Task: estimate the r²SCAN with spin–orbit coupling result for holes in Sr2Ca3Sb4 (P21/c) (remark: The undoped crystal's own electrons and holes change the coefficient by 10 μV/K or more up to 10¹⁸ per cm³ at 300 K, up to 10²⁰ at 600 K and up to 10²⁰ at 900 K, and the second set's often at heavier doping and lower temperature too. Those values, of which some even have their sign reversed, hang on the gap, and on giving electrons and holes the same relaxation time. r2SCAN usually makes a gap too narrow. HSE06 gives these bands a gap of 0.52 eV).
Answer: Seebeck coefficient at 600 K and a carrier concentration of 1e+18 cm⁻³ -80 μV K⁻¹, Seebeck coefficient at 600 K and a carrier concentration of 1e+19 cm⁻³ -2 μV K⁻¹, Seebeck coefficient at 600 K and a carrier concentration of 1e+20 cm⁻³ 214 μV K⁻¹ and Seebeck coefficient at 600 K and a carrier concentration of 1e+21 cm⁻³ 95 μV K⁻¹

Q: What does r²SCAN with spin–orbit coupling give for p-type conduction in cubic Ba2BiTaO6 (#225)?
A: The Seebeck coefficient at 600 K and a carrier concentration of 1e+18 cm⁻³ is 577 μV K⁻¹, the Seebeck coefficient at 600 K and a carrier concentration of 1e+19 cm⁻³ is 380 μV K⁻¹, the Seebeck coefficient at 600 K and a carrier concentration of 1e+20 cm⁻³ is 195 μV K⁻¹ and the Seebeck coefficient at 600 K and a carrier concentration of 1e+21 cm⁻³ is 74 μV K⁻¹.

Task: estimate the r²SCAN with spin–orbit coupling result for p-type conduction in double perovskite NaLa2TaO6.
Answer: Seebeck coefficient at 600 K and a carrier concentration of 1e+18 cm⁻³ 812 μV K⁻¹, Seebeck coefficient at 600 K and a carrier concentration of 1e+19 cm⁻³ 614 μV K⁻¹, Seebeck coefficient at 600 K and a carrier concentration of 1e+20 cm⁻³ 415 μV K⁻¹ and Seebeck coefficient at 600 K and a carrier concentration of 1e+21 cm⁻³ 216 μV K⁻¹

Task: estimate the HSE06 with spin–orbit coupling result for p-type conduction in Ag2CdGeS4 (#121).
Answer: Seebeck coefficient at 600 K and a carrier concentration of 1e+18 cm⁻³ 703 μV K⁻¹, Seebeck coefficient at 600 K and a carrier concentration of 1e+19 cm⁻³ 506 μV K⁻¹, Seebeck coefficient at 600 K and a carrier concentration of 1e+20 cm⁻³ 313 μV K⁻¹ and Seebeck coefficient at 600 K and a carrier concentration of 1e+21 cm⁻³ 147 μV K⁻¹

Q: What does HSE06 with spin–orbit coupling give for electron carriers in ZrRu3C (#221)?
A: The Seebeck coefficient at 600 K and a carrier concentration of 1e+18 cm⁻³ is 0 μV K⁻¹, the Seebeck coefficient at 600 K and a carrier concentration of 1e+19 cm⁻³ is 0 μV K⁻¹, the Seebeck coefficient at 600 K and a carrier concentration of 1e+20 cm⁻³ is 0 μV K⁻¹ and the Seebeck coefficient at 600 K and a carrier concentration of 1e+21 cm⁻³ is -1 μV K⁻¹.

Q: What does r²SCAN with spin–orbit coupling give for p-type conduction in Ba2ScTaS6 (#14) (remark: The undoped crystal's own electrons and holes change the coefficient by 10 μV/K or more up to 10¹⁹ per cm³ at 900 K, and the second set's often at heavier doping and lower temperature too. Those values, of which some even have their sign reversed, hang on the gap, and on giving electrons and holes the same relaxation time. r2SCAN usually makes a gap too narrow. HSE06 gives these bands a gap of 1.47 eV)?
A: The Seebeck coefficient at 600 K and a carrier concentration of 1e+18 cm⁻³ is 765 μV K⁻¹, the Seebeck coefficient at 600 K and a carrier concentration of 1e+19 cm⁻³ is 568 μV K⁻¹, the Seebeck coefficient at 600 K and a carrier concentration of 1e+20 cm⁻³ is 370 μV K⁻¹ and the Seebeck coefficient at 600 K and a carrier concentration of 1e+21 cm⁻³ is 182 μV K⁻¹.

Task: estimate the HSE06 with spin–orbit coupling result for p-type conduction in TaCoSi (#62).
Answer: Seebeck coefficient at 600 K and a carrier concentration of 1e+18 cm⁻³ 5 μV K⁻¹, Seebeck coefficient at 600 K and a carrier concentration of 1e+19 cm⁻³ 6 μV K⁻¹, Seebeck coefficient at 600 K and a carrier concentration of 1e+20 cm⁻³ 7 μV K⁻¹ and Seebeck coefficient at 600 K and a carrier concentration of 1e+21 cm⁻³ 16 μV K⁻¹

Q: What does r²SCAN with spin–orbit coupling give for holes in cubic BaBiO3 (Fm-3m) (remark: The undoped crystal's own electrons and holes change the coefficient by 10 μV/K or more up to 10²⁰ per cm³ at 300 K, up to 10²¹ at 600 K and up to 10²¹ at 900 K, and the second set's often at heavier doping and lower temperature too. Those values, of which some even have their sign reversed, hang on the overlap, and on giving electrons and holes the same relaxation time. r2SCAN can close a real gap. HSE06 gives these bands a gap of 0.26 eV)?
A: The Seebeck coefficient at 600 K and a carrier concentration of 1e+18 cm⁻³ is 2 μV K⁻¹, the Seebeck coefficient at 600 K and a carrier concentration of 1e+19 cm⁻³ is 6 μV K⁻¹, the Seebeck coefficient at 600 K and a carrier concentration of 1e+20 cm⁻³ is 42 μV K⁻¹ and the Seebeck coefficient at 600 K and a carrier concentration of 1e+21 cm⁻³ is 87 μV K⁻¹.

Q: What does r²SCAN with spin–orbit coupling give for holes in RbGaCl4 (Pnma) (remark: The holes are so heavy that they may hop rather than move in bands, which the calculation assumes)?
A: The Seebeck coefficient at 600 K and a carrier concentration of 1e+18 cm⁻³ is 789 μV K⁻¹, the Seebeck coefficient at 600 K and a carrier concentration of 1e+19 cm⁻³ is 591 μV K⁻¹, the Seebeck coefficient at 600 K and a carrier concentration of 1e+20 cm⁻³ is 393 μV K⁻¹ and the Seebeck coefficient at 600 K and a carrier concentration of 1e+21 cm⁻³ is 196 μV K⁻¹.

Task: estimate the HSE06 with spin–orbit coupling result for holes in Li3SbO4 (P2/c).
Answer: Seebeck coefficient at 600 K and a carrier concentration of 1e+18 cm⁻³ 818 μV K⁻¹, Seebeck coefficient at 600 K and a carrier concentration of 1e+19 cm⁻³ 619 μV K⁻¹, Seebeck coefficient at 600 K and a carrier concentration of 1e+20 cm⁻³ 422 μV K⁻¹ and Seebeck coefficient at 600 K and a carrier concentration of 1e+21 cm⁻³ 232 μV K⁻¹

Task: estimate the HSE06 with spin–orbit coupling result for holes in Ag2ZnGeS4 (Pmn21).
Answer: Seebeck coefficient at 600 K and a carrier concentration of 1e+18 cm⁻³ 635 μV K⁻¹, Seebeck coefficient at 600 K and a carrier concentration of 1e+19 cm⁻³ 438 μV K⁻¹, Seebeck coefficient at 600 K and a carrier concentration of 1e+20 cm⁻³ 250 μV K⁻¹ and Seebeck coefficient at 600 K and a carrier concentration of 1e+21 cm⁻³ 108 μV K⁻¹

Task: estimate the HSE06 with spin–orbit coupling result for p-type conduction in post-aragonite strontium carbonate (#59).
Answer: Seebeck coefficient at 600 K and a carrier concentration of 1e+18 cm⁻³ 721 μV K⁻¹, Seebeck coefficient at 600 K and a carrier concentration of 1e+19 cm⁻³ 523 μV K⁻¹, Seebeck coefficient at 600 K and a carrier concentration of 1e+20 cm⁻³ 327 μV K⁻¹ and Seebeck coefficient at 600 K and a carrier concentration of 1e+21 cm⁻³ 150 μV K⁻¹

Task: estimate the r²SCAN with spin–orbit coupling result for p-type conduction in barium ditelluride (#62) (remark: The undoped crystal's own electrons and holes change the coefficient by 10 μV/K or more up to 10¹⁸ per cm³ at 600 K and up to 10¹⁹ at 900 K, and the second set's often at heavier doping and lower temperature too. Those values, of which some even have their sign reversed, hang on the gap, and on giving electrons and holes the same relaxation time. r2SCAN usually makes a gap too narrow. HSE06 gives these bands a gap of 0.76 eV).
Answer: Seebeck coefficient at 600 K and a carrier concentration of 1e+18 cm⁻³ 296 μV K⁻¹, Seebeck coefficient at 600 K and a carrier concentration of 1e+19 cm⁻³ 441 μV K⁻¹, Seebeck coefficient at 600 K and a carrier concentration of 1e+20 cm⁻³ 253 μV K⁻¹ and Seebeck coefficient at 600 K and a carrier concentration of 1e+21 cm⁻³ 79 μV K⁻¹

Task: estimate the HSE06 with spin–orbit coupling result for holes in PbPo (Fm-3m).
Answer: Seebeck coefficient at 600 K and a carrier concentration of 1e+18 cm⁻³ 56 μV K⁻¹, Seebeck coefficient at 600 K and a carrier concentration of 1e+19 cm⁻³ 67 μV K⁻¹, Seebeck coefficient at 600 K and a carrier concentration of 1e+20 cm⁻³ 122 μV K⁻¹ and Seebeck coefficient at 600 K and a carrier concentration of 1e+21 cm⁻³ 60 μV K⁻¹

Task: estimate the r²SCAN with spin–orbit coupling result for electron carriers in fergusonite praseodymium orthoniobate.
Answer: Seebeck coefficient at 600 K and a carrier concentration of 1e+18 cm⁻³ -729 μV K⁻¹, Seebeck coefficient at 600 K and a carrier concentration of 1e+19 cm⁻³ -531 μV K⁻¹, Seebeck coefficient at 600 K and a carrier concentration of 1e+20 cm⁻³ -338 μV K⁻¹ and Seebeck coefficient at 600 K and a carrier concentration of 1e+21 cm⁻³ -165 μV K⁻¹

Task: estimate the r²SCAN with spin–orbit coupling result for electron carriers in tritin octafluoride (#14).
Answer: Seebeck coefficient at 600 K and a carrier concentration of 1e+18 cm⁻³ -659 μV K⁻¹, Seebeck coefficient at 600 K and a carrier concentration of 1e+19 cm⁻³ -462 μV K⁻¹, Seebeck coefficient at 600 K and a carrier concentration of 1e+20 cm⁻³ -271 μV K⁻¹ and Seebeck coefficient at 600 K and a carrier concentration of 1e+21 cm⁻³ -105 μV K⁻¹

Q: What does HSE06 with spin–orbit coupling give for electron carriers in C10H14CuIS2 (#12)?
A: The Seebeck coefficient at 600 K and a carrier concentration of 1e+18 cm⁻³ is -701 μV K⁻¹, the Seebeck coefficient at 600 K and a carrier concentration of 1e+19 cm⁻³ is -502 μV K⁻¹, the Seebeck coefficient at 600 K and a carrier concentration of 1e+20 cm⁻³ is -304 μV K⁻¹ and the Seebeck coefficient at 600 K and a carrier concentration of 1e+21 cm⁻³ is -106 μV K⁻¹.

Task: estimate the HSE06 with spin–orbit coupling result for electrons in Ga2Se2S (Cc).
Answer: Seebeck coefficient at 600 K and a carrier concentration of 1e+18 cm⁻³ -393 μV K⁻¹, Seebeck coefficient at 600 K and a carrier concentration of 1e+19 cm⁻³ -204 μV K⁻¹ and Seebeck coefficient at 600 K and a carrier concentration of 1e+20 cm⁻³ -71 μV K⁻¹

Task: estimate the r²SCAN with spin–orbit coupling result for electron carriers in CsSmO2 (#194).
Answer: Seebeck coefficient at 600 K and a carrier concentration of 1e+18 cm⁻³ -608 μV K⁻¹, Seebeck coefficient at 600 K and a carrier concentration of 1e+19 cm⁻³ -411 μV K⁻¹, Seebeck coefficient at 600 K and a carrier concentration of 1e+20 cm⁻³ -220 μV K⁻¹ and Seebeck coefficient at 600 K and a carrier concentration of 1e+21 cm⁻³ -70 μV K⁻¹

Task: estimate the HSE06 with spin–orbit coupling result for p-type conduction in ordered Zr0.5Ti0.5O2 (#1).
Answer: Seebeck coefficient at 600 K and a carrier concentration of 1e+18 cm⁻³ 744 μV K⁻¹, Seebeck coefficient at 600 K and a carrier concentration of 1e+19 cm⁻³ 546 μV K⁻¹, Seebeck coefficient at 600 K and a carrier concentration of 1e+20 cm⁻³ 350 μV K⁻¹ and Seebeck coefficient at 600 K and a carrier concentration of 1e+21 cm⁻³ 170 μV K⁻¹

Task: estimate the HSE06 with spin–orbit coupling result for p-type conduction in thallium bismuth ditelluride (#166).
Answer: Seebeck coefficient at 600 K and a carrier concentration of 1e+18 cm⁻³ 25 μV K⁻¹, Seebeck coefficient at 600 K and a carrier concentration of 1e+19 cm⁻³ 125 μV K⁻¹, Seebeck coefficient at 600 K and a carrier concentration of 1e+20 cm⁻³ 140 μV K⁻¹ and Seebeck coefficient at 600 K and a carrier concentration of 1e+21 cm⁻³ 74 μV K⁻¹

Task: estimate the r²SCAN with spin–orbit coupling result for electrons in Zn3InAlO6 (R3m).
Answer: Seebeck coefficient at 600 K and a carrier concentration of 1e+18 cm⁻³ -420 μV K⁻¹, Seebeck coefficient at 600 K and a carrier concentration of 1e+19 cm⁻³ -229 μV K⁻¹ and Seebeck coefficient at 600 K and a carrier concentration of 1e+20 cm⁻³ -78 μV K⁻¹

Task: estimate the r²SCAN with spin–orbit coupling result for electron carriers in ordered GeTe0.5Se0.5 (#6) (remark: The undoped crystal's own electrons and holes change the coefficient by 10 μV/K or more up to 10¹⁸ per cm³ at 300 K, up to 10¹⁹ at 600 K and up to 10²⁰ at 900 K, and the second set's often at heavier doping and lower temperature too. Those values, of which some even have their sign reversed, hang on the gap, and on giving electrons and holes the same relaxation time. r2SCAN usually makes a gap too narrow. HSE06 gives these bands a gap of 0.11 eV).
Answer: Seebeck coefficient at 600 K and a carrier concentration of 1e+18 cm⁻³ 26 μV K⁻¹, Seebeck coefficient at 600 K and a carrier concentration of 1e+19 cm⁻³ -94 μV K⁻¹, Seebeck coefficient at 600 K and a carrier concentration of 1e+20 cm⁻³ -140 μV K⁻¹ and Seebeck coefficient at 600 K and a carrier concentration of 1e+21 cm⁻³ -71 μV K⁻¹

Task: estimate the r²SCAN with spin–orbit coupling result for electron carriers in CsCl-type iron monosilicide (remark: The undoped crystal's own electrons and holes change the coefficient by 10 μV/K or more up to 10²¹ per cm³ at 300 K, up to 10²¹ at 600 K and up to 10²¹ at 900 K, and the second set's often at heavier doping and lower temperature too. Those values, of which some even have their sign reversed, hang on the overlap, and on giving electrons and holes the same relaxation time).
Answer: Seebeck coefficient at 600 K and a carrier concentration of 1e+18 cm⁻³ 21 μV K⁻¹, Seebeck coefficient at 600 K and a carrier concentration of 1e+19 cm⁻³ 21 μV K⁻¹, Seebeck coefficient at 600 K and a carrier concentration of 1e+20 cm⁻³ 19 μV K⁻¹ and Seebeck coefficient at 600 K and a carrier concentration of 1e+21 cm⁻³ -7 μV K⁻¹